Calculated properties

## Ir-Cu compound IrCu [No. 221]
SevenNet-l3i5 (machine-learned potential) results
unit-cell volume: 26.35 Å³
number of formula units Z: 1

## silver(II) oxide [No. 131]
MACE-MPA-0 (machine-learned potential) results
cell volume (Z = 2): 59.74 Å³
volume per atom: 14.93 Å³

## elpasolite Rb<sub>2</sub>NaInF<sub>6</sub>
HSE06 results
unit cell volume (Z = 4): 669.2 Å³

## thallium tin fluoride (Tl<sub>2</sub>SnF<sub>6</sub>) [No. 164]
r²SCAN results
volume of the conventional unit cell: 151.7 Å³
number of formula units Z: 1
volume per atom: 16.85 Å³

## Ga<sub>2</sub>Al<sub>2</sub>SiO<sub>8</sub> [No. 12]
MACE-MPA-0 (machine-learned potential) results
conventional cell volume: 265.1 Å³
number of atoms in the cell: 26

## magnesium cadmium telluride (Mg<sub>2</sub>Cd<sub>3</sub>Te<sub>5</sub>) [No. 160]
r²SCAN results
volume of the conventional unit cell (hexagonal axes, 30 atoms): 1039 Å³

## calcium zinc antimonide (CaZnSb) [No. 194]
r²SCAN results
unit-cell volume (12 atoms): 296.5 Å³
volume per atom: 24.71 Å³

## C15 NbCo<sub>2</sub>
HSE06 results
unit cell volume (Z = 8): 294.5 Å³